First-principles data

Formula & Symmetry & Functional & Result \\
\hline
antifluorite beryllium carbide & - & PET-OMAD-S (machine-learned potential) & unit cell volume (Z = 4) 80.33 Å³ \\
cubic magnesium germanide & - & r2SCAN0 & cell volume V 254.9 Å³; number of formula units Z 4 \\
ordered Mg$_{0.5}$Cd$_{0.5}$S$_{0.5}$Te$_{0.5}$ & #160 & PET-MAD-S 1.6 (machine-learned potential) & volume of the conventional unit cell (hexagonal axes) 344.9 Å³; number of atoms in the cell 12 \\
TiIrCu$_4$ & #216 & DFT-LDA & conventional cell volume 287.0 Å³; number of formula units Z 4; volume per atom 11.96 Å³ \\